DFT results

| formula | symmetry | method | mean Bader basin volume (Nb) [Å³] | mean Bader basin volume (Pd) [Å³] | mean Bader basin volume (Zn) [Å³] |
|---|---|---|---|---|---|
| ZnPd6Nb | P4/mmm, tetragonal | r2SCAN meta-GGA | 12.4 | 15.9 | 11.7 |